According to r2SCAN, Ca3TaNb2N6 in C2/m has a volume of the conventional unit cell (24 atoms) of 289.9 Å³. At the r2SCAN+U level, Mg4Mn9O13 in R3m, #160 shows a unit cell volume (hexagonal axes, Z = 3) of 815.9 Å³. At the MS-PBEl level, HfTiHg in P4/nmm shows a cell volume V (6 atoms) of 118.7 Å³. At the r2SCAN level, Li3CuF6 in P2_1/c, #14 shows a volume of the unit cell (Z = 2) of 188.4 Å³. At the PBEsol level, YNi2Si2 in I4/mmm, #139 shows a unit-cell volume (Z = 2) of 145.6 Å³. At the N12 level, FeSi in Pm-3m, #221 shows a unit cell volume of 20.99 Å³ and a number of atoms in the cell of 2. At the SevenNet-l3i5 (machine-learned potential) level, AgCuF6 in P312, #149 shows a cell volume V (8 atoms) of 102.8 Å³. According to optB88-vdW, MgZrRu4 in F-43m has a conventional cell volume (Z = 4) of 392.9 Å³ and a volume per atom of 16.37 Å³. At the r2SCAN level, Pb2LuTaO6 in R3, #146 shows a unit cell volume (hexagonal axes) of 430.2 Å³ and a number of formula units Z of 3. According to PET-OMat-S (machine-learned potential), RuAg in P-6m2, #187 has a unit cell volume (Z = 1) of 31.24 Å³ and a volume per atom of 15.62 Å³. At the SevenNet-0 (machine-learned potential) level, Hf4Zr2CO2 in C2/m, #12 shows a volume of the conventional unit cell of 287.6 Å³, a number of atoms in the cell of 18 and a volume per atom of 15.98 Å³. According to PBE, ZnMnSe2 in P3m1, #156 has a conventional cell volume (Z = 2) of 198.6 Å³ and a volume per atom of 24.82 Å³. At the EAM (force field) level, Fe4Ni in I4/m shows a conventional cell volume of 116.7 Å³, a number of formula units Z of 2 and a volume per atom of 11.67 Å³. At the r2SCAN level, ZrCuSiAs-type LaZnAsO shows a unit cell volume of 152.2 Å³ and a number of formula units Z of 2. At the HSE12s level, La2Zn2GeIn in Amm2, #38 shows a unit cell volume (12 atoms) of 298.0 Å³ and a volume per atom of 24.83 Å³. At the PET-OMat-S (machine-learned potential) level, Co2Ni3Cu2Al7 in Amm2, #38 shows a unit cell volume (Z = 2) of 342.1 Å³ and a volume per atom of 12.22 Å³. At the r2SCAN+rVV10 level, double perovskite Rb2AgSbCl6 shows a unit cell volume of 1172 Å³ and a number of atoms in the cell of 40. At the PBEsol level, YCuGa2Al4 in P4/mmm, #123 shows a unit cell volume of 139.8 Å³ and a number of formula units Z of 1. At the PBEsol level, ordered Ba0.25Ca0.75O in P6_3/mmc, #194 shows a unit-cell volume of 247.6 Å³ and a number of atoms in the cell of 16. At the PBEsol level, hexagonal TiB2 shows a unit-cell volume of 25.17 Å³ and a number of formula units Z of 1. At the r2SCAN level, Au3In2Bi2 in C2/m, #12 shows a cell volume V (14 atoms) of 354.6 Å³ and a volume per atom of 25.33 Å³. At the Tersoff (force field) level, Si3Ge in P-4m2 shows a volume of the unit cell of 82.57 Å³, a number of atoms in the cell of 4 and a volume per atom of 20.64 Å³. According to PBE, rock-salt PbSe in Fm-3m, #225 has a cell volume of 238.9 Å³ and a number of formula units Z of 4. According to LDA, 3R-TaS2 has a cell volume V (hexagonal axes) of 161.9 Å³ and a number of formula units Z of 3.